## orthorhombic CuTiB [No. 63]
PBEsol results
bulk modulus K: 197 GPa

## triclinic GaPdF6 [No. 2]
r²SCAN results
conduction-band effective mass: 31.00 m0

## Bi2Sn2O7 [Cc]
r²SCAN results
E_hull: 0.0 meV per atom
cohesion energy: 4.45 eV/atom
mass per unit volume: 8.25 g/cm³
heat of formation with spin-orbit effects included: -1.541 eV/atom

## cubic Am2Mn2O7 [No. 227]
r2SCAN+U results
modulus of the Mn atomic spin moment with SO coupling: 3.21 Bohr magnetons
modulus of the Am atomic spin moment with SO coupling: 4.83 Bohr magnetons
net spin moment with SOC: 17.68 μB per formula unit

## antarcticite (CaCl2·6H2O), hole carriers
HSE06 + SOC results
thermoelectric power at 900 K and a carrier density of 1e+18 cm⁻³: 791 μV/K
thermoelectric power at 900 K and a carrier density of 1e+19 cm⁻³: 593 μV/K
thermoelectric power at 900 K and a carrier density of 1e+20 cm⁻³: 394 μV/K
thermoelectric power at 900 K and a carrier density of 1e+21 cm⁻³: 194 μV/K

## hexagonal GeSb4Te7 [P-3m1], Te vacancy, site 2d at 1/3 2/3 0.65, in the growth that favours it most
r2SCAN+rVV10 with HSE06 band edges results
remark: further charges may be stable
formation energy for E_F in the middle of the band gap: 1.33 eV

## BaAgInP2 [C2/m]
r2SCAN+rVV10 results
V/N: 26.1 Å^3/atom

## hexagonal BiAg2Sr2Sb [No. 187]
r2SCAN+rVV10 results
absolute value of eQV_zz/h at the bismuth nucleus: 277 MHz
highest ν_NQR(Bi): 46.2 MHz
zz component of the Sb electric-field-gradient tensor in its principal axis system: -15.2 ×10²¹ V/m²
quadrupole asymmetry parameter for antimony: 0.00
absolute value of eQV_zz/h at the antimony nucleus: 199 MHz
highest ν_NQR(Sb): 59.7 MHz

## Hf2Ti4Ga3N3 [C2/c]
r²SCAN results
per-atom electron population of the occupied Ga(4p) states: 2.3
centre of gravity of the occupied Ga 4p states with respect to the Fermi energy: -3.18 eV
per-atom electron population of the occupied N(2p) states: 4.1
centre of gravity of the occupied N 2p states with respect to the Fermi energy: -5.69 eV

## (100) scheelite-type RuKO4 surface, t_film = 8.5 Å
r²SCAN results
mean nearest-neighbor separation: 1.877 Å
film thickness (nucleus to nucleus): 8.308 Å
shortest interatomic contact: 1.691 Å

## orthorhombic Tl5Th3 [No. 63]
r²SCAN results
per-atom electron population of the occupied Tl(6p) states: 1.9
centre of gravity of the occupied Tl 6p states with respect to the Fermi energy: -2.36 eV

## monoclinic Re3S4SeTe [No. 8]
SCAN results
remark: doubtful: it includes the strain energy of another functional's geometry
ΔE_f: -0.23 eV/atom

## nevskite (BiSe) [P-3m1]
HSE06 results
theoretical bandgap: 0.00 eV

## monoclinic Ag3RhP2O8 [No. 12], hole carriers
HSE06 + SOC results
largest ratio of power factor to scattering time at 300 K: 10 ×10¹⁰ W/(m K² s)
largest ratio of power factor to scattering time at 600 K: 23 ×10¹⁰ W/(m K² s)
largest ratio of power factor to scattering time at 900 K: 28 ×10¹⁰ W/(m K² s)

## PtSSe [C2/m], +1.2% biaxial strain in the (100) plane
PET-OMat-S+D3(BJ) (machine-learned potential) results
softest optical mode frequency at q = 0 (negative if unstable): 99.61 cm-1

## C10H18Cl3EuN2O5 [P-1]
r2SCAN+rVV10 shifted to the HSE06 gap results
principal refractive index at 589 nm (25° from a): 1.69
RI at 589 nm (close to the ab-plane normal): 1.82
n (λ = 589 nm, E at 10° to b): 1.89

## cubic Co3YC [No. 221]
r²SCAN results
local magnetic moment on Y: -0.22 Bohr magnetons
local magnetic moment on Co: 1.40 Bohr magnetons
local magnetic moment on C: 0.08 Bohr magnetons

## In6S7 [P21/m], electrons
r2SCAN + SOC results
remark: The undoped crystal's own electrons and holes change the coefficient by 10 μV/K or more up to 10¹⁸ per cm³ at 600 K and up to 10¹⁹ at 900 K, and the second set's often at heavier doping and lower temperature too. Those values hang on the gap, and on giving electrons and holes the same relaxation time. r2SCAN usually makes a gap too narrow. HSE06 gives these bands a gap of 0.81 eV
largest ratio of power factor to scattering time at 300 K: 6.5 ×10¹⁰ W/(m K² s)
largest ratio of power factor to scattering time at 600 K: 18 ×10¹⁰ W/(m K² s)
largest ratio of power factor to scattering time at 900 K: 29 ×10¹⁰ W/(m K² s)

## monoclinic NpCdK2Se4 [No. 10]
r2SCAN+rVV10 shifted to the HSE06 gap results
refractive index n (λ → ∞): 2.38
optical permittivity ε_opt: 5.67
real refractive index (589 nm): 2.67
long-wavelength Δn: 0.196
birefringence (λ = 589 nm): 0.370
photon energy hν at the 1 per micron onset of direct absorption: 2.09 eV

## orthorhombic Li6NBr3 [No. 73], N-on-Br antisite (NBr), 8e position (0, 0.25, 0.14), grown under conditions most conducive to this defect
r2SCAN with HSE06 band edges results
remark: further charges may be stable
formation energy for E_F in the middle of the band gap: 2.83 eV

## RbTlTeSe4 [Cm]
PBEsol results
theoretical min. direct gap: 0.682 eV

## tetragonal RuK3O4F [No. 140]
r²SCAN results
E_hull: 29 meV per atom
cohesion energy: 4.14 eV/atom
mass per unit volume: 3.20 g/cm³

## AlNiP [P63/mmc]
PBEsol results
softest optical mode frequency at q = 0 (negative if unstable): -86.50 cm-1

## orthorhombic C4H12Cl4FeN [No. 28]
r2SCAN+rVV10 results
valence-band separation E_v1 − E_v2 within the VBM spin channel: 0.03 eV